Sr2MgMoO6 [I4/m]
functional: DFT (r2SCAN)
energy above the ground-state hull: 0.0 meV atom⁻¹
cohesive energy per atom: 5.70 eV/atom
D<sub>calc</sub>: 5.29 g cm⁻³

CdAl2Br8 [C2/m]
functional: r2SCAN+rVV10
energy above the ground-state hull: 7 meV atom⁻¹
cohesive energy per atom: 3.07 eV/atom
D<sub>calc</sub>: 3.87 g cm⁻³

claudetite I (diarsenic trioxide)
functional: r2SCAN+rVV10
energy above the ground-state hull: 0.0 meV atom⁻¹
cohesive energy per atom: 4.23 eV/atom
D<sub>calc</sub>: 4.29 g cm⁻³
experiment: cohesive energy 4.1007 eV per atom (claudetite, 0 K), density 4020 kg/m³ (monoclinic (claudetite II))

gadolinium(III) chloride [Cmcm]
functional: r2SCAN+rVV10
energy above the ground-state hull: 0.0 meV atom⁻¹
cohesive energy per atom: 4.74 eV/atom
D<sub>calc</sub>: 4.56 g cm⁻³
experiment: density 4.515 g/cm³ (orthorhombic, 298 K, X-ray density)

TaLiTe<sub>3</sub>O<sub>12</sub> [P1]
functional: DFT (r2SCAN)
energy above the ground-state hull: 4 meV atom⁻¹
cohesive energy per atom: 4.50 eV/atom
D<sub>calc</sub>: 6.46 g cm⁻³
formation enthalpy with spin-orbit coupling: -1.524 eV/atom

Ba2CrO4 [Pnma]
functional: r2SCAN+U
energy above the ground-state hull: 0.0 meV atom⁻¹
D<sub>calc</sub>: 5.47 g cm⁻³

Li<sub>3</sub>FeVP<sub>2</sub>O<sub>10</sub>H<sub>2</sub> [P1]
functional: r2SCAN+U
energy above the ground-state hull: 38 meV atom⁻¹
D<sub>calc</sub>: 3.17 g cm⁻³

Sr<sub>6</sub>PN<sub>2</sub>Cl<sub>3</sub> [C2/m]
functional: r2SCAN+rVV10
energy above the ground-state hull: 36 meV atom⁻¹
cohesive energy per atom: 4.19 eV/atom
D<sub>calc</sub>: 3.83 g cm⁻³

Sc<sub>2</sub>PbTe<sub>4</sub> [Cmcm]
functional: r2SCAN+rVV10
energy above the ground-state hull: 39 meV atom⁻¹
cohesive energy per atom: 4.21 eV/atom
D<sub>calc</sub>: 6.31 g cm⁻³
formation enthalpy with spin-orbit coupling: -1.098 eV/atom

K6MoBr12 [R-3]
functional: r2SCAN+rVV10
energy above the ground-state hull: 143 meV atom⁻¹
cohesive energy per atom: 2.86 eV/atom
D<sub>calc</sub>: 2.71 g cm⁻³

UAg<sub>2</sub>Sr<sub>2</sub>Se<sub>5</sub> [C2/m]
functional: r2SCAN+rVV10
energy above the ground-state hull: 8 meV atom⁻¹
cohesive energy per atom: 4.43 eV/atom
D<sub>calc</sub>: 6.48 g cm⁻³
formation enthalpy with spin-orbit coupling: -1.452 eV/atom

Pu2H2I3Br [P3m1]
functional: r2SCAN+rVV10
energy above the ground-state hull: 2 meV atom⁻¹
cohesive energy per atom: 3.54 eV/atom
D<sub>calc</sub>: 7.41 g cm⁻³
formation enthalpy with spin-orbit coupling: -1.274 eV/atom